Computed values

formula & symmetry & system & measured & theory & remark & result \\
\hline
Ca$_2$Sc$_4$P$_3$O$_2$ & I4/mmm & - & - & r²SCAN & - & volume 17.9 Å³/atom \\
S & Fddd & - & S (orthorhombic, Fddd): pressure slope of the gap = -74 meV/GPa (298 K, indirect gap, up to 25 GPa, optical absorption), bulk modulus = 7.7 GPa & r²SCAN+rVV10 & - & gap slope with pressure -225 meV/GPa; computed gap slope with log volume 1.30 eV; computed least direct gap slope with log volume 0.50 eV; hydrostatic bulk modulus 5.8 GPa \\
Li$_2$CrV(P$_2$O$_7$)$_2$ & P1 & - & - & r²SCAN+U & - & energy above hull 0.0 meV/atom; density 3.02 g/cm³ \\
Ba$_2$ZrO$_4$(001) covered by CsPbF$_3$(100) & - & - & - & r²SCAN+rVV10 with HSE06 band edges & - & valence offset (film less substrate) 1.29 eV \\
amorphous Cu57Y43 & - & - & - & r²SCAN & a learned potential made the glass & Kubo-Greenwood resistivity at 300 K 157 μΩ cm \\
CaGa$_2$As$_2$ & P6$_3$/mmc & Sn-on-As substitution & - & HSE06 & - & transition level above valence band (0/-1) 0.00 eV; transition level below conduction band (0/-1) 0.48 eV \\
Na$_3$Co(CO$_3$)$_2$Cl & Fd$\bar{3}$ & - & - & r²SCAN+U and HSE06 & - & static dielectric constant 5.8 \\
C14H20Co3N22O10 & P-1 & - & - & r²SCAN+rVV10 shifted to the HSE06 gap & - & refractive index at long wavelengths 1.63; electronic permittivity 2.66; refractive index at 589 nm 1.65; birefringence at long wavelengths 0.191; birefringence at 589 nm 0.204; Abbe number 41 \\
ScRhZn$_2$ & I4/mmm & - & - & r²SCAN & - & reflectance (450 nm) 57 %; reflectance (550 nm) 53 %; reflectance (633 nm) 45 %; reflectance (650 nm) 44 % \\
Sc$_2$V$_2$O$_7$ & Fd$\bar{3}$m & - & - & HSE06 & - & sizes of the largest moments within atomic spheres (V) 0.81 μB \\
BiCu$_2$O$_2$(AsO$_4$) & Pnma & - & - & r²SCAN+U & - & mean Bader charge (Bi) 2.00 e; mean Bader charge (Cu) 1.23 e; mean Bader charge (As) 2.81 e; mean Bader charge (O) -1.21 e \\
Zr4VB3N2 & R-3m & - & - & PET-OMat-S (machine-learned potential) & - & bulk modulus 204 GPa \\
TbYbS$_3$ & Cmcm & - & - & HSE06 & 4f levels left out & computed band gap 1.61 eV \\
HfTa$_2$O$_7$ & Pnma & - & - & r²SCAN+rVV10 & - & formation energy -3.33 eV/atom \\
NbMnRuGe & F$\bar{4}$3m & - & - & r²SCAN & - & wavelength (dip in reflectance) 440 nm; reflectance (dip in reflectance) 54 % \\
CaAuGa$_2$Al & Imm2 & - & - & r²SCAN & - & bulk modulus 78 GPa \\
CuAuZn$_4$ & C2/m & - & - & r²SCAN & - & states at the Fermi level 0.29 per eV per atom \\
Pd₃CeBa₄O₁₂ & C2/m & - & - & HSE06 & - & computed least direct gap 3.49 eV; computed band gap with spin-orbit coupling 3.39 eV \\
ScCo2Ge2 & I4/mmm & - & - & r²SCAN & - & hydrostatic bulk modulus 120 GPa \\
C12H12Br2CdN4O6 & Fdd2 & - & - & r²SCAN+rVV10 & - & hole mass (along c) 0.46 m_e; hole mass (along a) 49 m_e \\
Y$_2$Cr$_4$Ge$_3$C$_3$ & C2/c & - & - & r²SCAN & - & mean Bader basin volume (Y) 13.9 Å³; mean Bader basin volume (Cr) 10.1 Å³; mean Bader basin volume (Ge) 20.4 Å³; mean Bader basin volume (C) 12.0 Å³ \\
Zn/Ga$_2$AsP(110) & - & - & - & r²SCAN & - & interface energy 0.76 J/m² \\
Cs2BaNpO5 & Immm & - & - & r²SCAN+U & - & sizes of spin moments (with spin-orbit coupling, Np) 0.97 μB \\
Li2CrCl4 & C2/c & - & - & r²SCAN+U & - & energy above hull 0.0 meV/atom; density 2.40 g/cm³ \\